Simulation summary

[DFT-r2SCAN] hafnium oxide (HfO2) [Pca21, No. 29], Mg–Sr defect pair (Mg_Hf–Sr_Hf) (remark: the host may rearrange around Mg_Hf–Sr_Hf(0); the host may rearrange around Mg_Hf(0)): binding energy Eb ((Mg_Hf-Sr_Hf)[0] formed from Mg_Hf[0] + Sr_Hf[0], > 0 is attractive) = 1.86 eV
[DFT-HSE06] zinc-blende Si0.5Ge0.5, B–Ga defect pair (B_Ge–Ga_Si), compositionally ordered alloy: binding energy Eb ((B_Ge-Ga_Si)[-2] formed from B_Ge[-1] + Ga_Si[-1], > 0 is attractive) = -0.36 eV